Simulation summary

cesium rubidium plutonium fluoride (Cs2RbPuF6) in Fm-3m / r2SCAN+U / fully spin-polarised energy range at the top of the valence band: 4.37 eV / fully spin-polarised energy range at the bottom of the conduction band: 0.10 eV
magnesium iron chromium oxide (MgFeCrO4) in P4122 / r2SCAN+U / fully spin-polarised energy range at the top of the valence band: 0.55 eV / fully spin-polarised energy range at the bottom of the conduction band: 1.99 eV
AuTc(PO4)2 in P-1 / r2SCAN / fully spin-polarised energy range at the top of the valence band: 0.21 eV / fully spin-polarised energy range at the bottom of the conduction band: 0.94 eV
Na3U2PuN6 in C2/m / r2SCAN / fully spin-polarised energy range at the top of the valence band: 1.20 eV / fully spin-polarised energy range at the bottom of the conduction band: 0.16 eV
CrHBr4 in C2/c / r2SCAN+U+rVV10 / fully spin-polarised energy range at the top of the valence band: 0.20 eV / fully spin-polarised energy range at the bottom of the conduction band: 1.30 eV
ZnCrTi(PO4)3 in R3c / r2SCAN+U / fully spin-polarised energy range at the top of the valence band: 0.75 eV / fully spin-polarised energy range at the bottom of the conduction band: 0.01 eV
copper magnesium oxide (Cu17Mg7O24) in Pmm2 / r2SCAN+U / fully spin-polarised energy range at the top of the valence band: 0.33 eV / fully spin-polarised energy range at the bottom of the conduction band: 0.35 eV
In6PuO12 in R-3 / r2SCAN+U / fully spin-polarised energy range at the top of the valence band: 0.61 eV / fully spin-polarised energy range at the bottom of the conduction band: 0.70 eV
sodium strontium protactinium fluoride (Na2SrPaF8) in I-4m2 / r2SCAN / fully spin-polarised energy range at the top of the valence band: 5.36 eV / fully spin-polarised energy range at the bottom of the conduction band: 0.65 eV
RbCr(C2O4)2·2H2O in C2/m / r2SCAN+U / fully spin-polarised energy range at the top of the valence band: 0.28 eV / fully spin-polarised energy range at the bottom of the conduction band: 0.05 eV
actinium zinc plutonium oxide (AcZnPuO6) in P312 / r2SCAN+U / fully spin-polarised energy range at the top of the valence band: 0.01 eV / fully spin-polarised energy range at the bottom of the conduction band: 0.24 eV
CrTi5(PO4)6 in P1 / r2SCAN+U / fully spin-polarised energy range at the top of the valence band: 1.96 eV / fully spin-polarised energy range at the bottom of the conduction band: 0.98 eV
cesium chromium sulfide (CsCr3S5) in C2/m / r2SCAN / fully spin-polarised energy range at the top of the valence band: 0.23 eV / fully spin-polarised energy range at the bottom of the conduction band: 0.06 eV
thallium actinium plutonium oxide (Tl2AcPu3O12) in C2/m / r2SCAN+U / fully spin-polarised energy range at the top of the valence band: 0.00 eV / fully spin-polarised energy range at the bottom of the conduction band: 0.12 eV
Tl4MnPu3O12 in Im-3m / r2SCAN+U / fully spin-polarised energy range at the top of the valence band: 0.15 eV / fully spin-polarised energy range at the bottom of the conduction band: 0.91 eV
kagome-staircase Mn3V2O8 / r2SCAN+U / fully spin-polarised energy range at the top of the valence band: 0.29 eV / fully spin-polarised energy range at the bottom of the conduction band: 0.09 eV